Computed values

Calculations on tellurium-I with SevenNet-l3i5 (machine-learned potential) yield a unit cell volume of 106.2 Å³ and a number of atoms in the cell of 3. Calculations on Ti2CdC MAX phase with DFT-PBEsol yield a unit cell volume of 116.4 Å³ and a number of atoms in the cell of 8. Calculations on CsRb3Br4F4 [Amm2] with SevenNet-l3i5 (machine-learned potential) yield a unit cell volume of 713.1 Å³, a number of formula units Z of 2 and a volume per atom of 29.71 Å³. Calculations on Pb3GeS2SeTe [I4mm] with DFT-PBEsol yield a unit cell volume (Z = 4) of 875.6 Å³. Calculations on B2AsSb [R3m, rhombohedral] with DFT-HSE06 yield a unit cell volume (hexagonal axes, Z = 6) of 377.3 Å³ and a volume per atom of 15.72 Å³. With DFT-PBEsol, we obtain for MgSc2B6 [P6/mmm, hexagonal] a unit cell volume (9 atoms) of 87.37 Å³. Calculations on La5Sb3 [P63/mcm, hexagonal] with DFT-PBE yield a unit cell volume of 528.3 Å³, a number of formula units Z of 2 and a volume per atom of 33.02 Å³. Calculations on Tl2As2SnS6 [P-3, trigonal] with DFT-PBE yield a unit cell volume (Z = 1) of 297.2 Å³. Calculations on silver aluminate [P63/mmc, hexagonal] with MS-PBEl yield a unit cell volume (8 atoms) of 89.70 Å³. With RPBE, we obtain for YAu3 [Pmmn] a unit cell volume (8 atoms) of 167.1 Å³. Calculations on Ti4Ta4TeSe3 [I4mm, tetragonal] with r²SCAN+D3(BJ) yield a unit cell volume of 456.3 Å³ and a number of formula units Z of 2. Calculations on molybdenum with r²SCAN-L yield a unit cell volume (2 atoms) of 31.64 Å³. With DFT-PBEsol, we obtain for Pt5Cu6Zn [Immm, orthorhombic] a unit cell volume (Z = 2) of 314.7 Å³ and a volume per atom of 13.11 Å³. Calculations on V3WTe7Se [R3m] with r²SCAN+rVV10 yield a unit cell volume (hexagonal axes) of 912.6 Å³, a number of atoms in the cell of 36 and a volume per atom of 25.35 Å³. Calculations on potassium beryllium phosphate [Pna21, orthorhombic] with DFT-r2SCAN yield a unit cell volume of 349.7 Å³, a number of atoms in the cell of 28 and a volume per atom of 12.49 Å³. Calculations on Ti10In9Ge10 [P21] with DFT-r2SCAN yield a unit cell volume (58 atoms) of 1158 Å³. With r²SCAN+U, we obtain for BeMnAl2O6 [P-1, triclinic] a unit cell volume of 170.0 Å³ and a number of formula units Z of 2. Calculations on La3ThP4 [Pm-3m, cubic] with DFT-r2SCAN yield a unit cell volume (Z = 1) of 216.6 Å³. Calculations on EuRhGeH [P4/nmm] with DFT-r2SCAN yield a unit cell volume (Z = 2) of 134.2 Å³. Calculations on Mg15CdO16 [Cmmm, orthorhombic] with DFT-HSE06 yield a unit cell volume of 610.6 Å³ and a number of formula units Z of 2. With DFT-PBE, we obtain for YScIn2AlN5 [Imm2, orthorhombic] a unit cell volume of 245.1 Å³ and a number of atoms in the cell of 20. Calculations on Rb2LiCuS2 [P-4m2, tetragonal] with DFT-r2SCAN yield a unit cell volume of 135.7 Å³ and a number of atoms in the cell of 6. With optB88-vdW, we obtain for WSi [Cmmm, orthorhombic] a unit cell volume of 59.56 Å³, a number of atoms in the cell of 4 and a volume per atom of 14.89 Å³. Calculations on sodium silanide [R3m, rhombohedral] with DFT-r2SCAN yield a unit cell volume (hexagonal axes) of 266.6 Å³, a number of atoms in the cell of 15 and a volume per atom of 17.77 Å³. With DFT (LDA), we obtain for Ga3AlPBi3 [Pmm2, orthorhombic] a unit cell volume (8 atoms) of 220.4 Å³. Calculations on YTi2Ru3 [P4/mmm, tetragonal] with mBEEF yield a unit cell volume of 95.57 Å³ and a number of formula units Z of 1. With DFT-r2SCAN, we obtain for Ge3Si [P3m1] a unit cell volume of 176.0 Å³, a number of formula units Z of 2 and a volume per atom of 22.00 Å³. Calculations on C7H5NO5 [P-1, triclinic] with SevenNet-0+D3(BJ) (machine-learned potential) yield a unit cell volume (36 atoms) of 371.7 Å³. Calculations on Mg2CdGe4O7 [R3m, rhombohedral] with DFT-r2SCAN yield a unit cell volume (hexagonal axes) of 654.8 Å³ and a number of formula units Z of 3. With DFT-r2SCAN, we obtain for Na2U2S5 [Cmce] a unit cell volume (Z = 4) of 809.3 Å³. Calculations on Cr2Ir5Au [I4/mmm, tetragonal] with MACE-MPA-0 (machine-learned potential) yield a unit cell volume of 230.4 Å³ and a number of atoms in the cell of 16. With DFT-r2SCAN, we obtain for Zr5Ta [P-62m, hexagonal] a unit cell volume (Z = 1) of 134.8 Å³.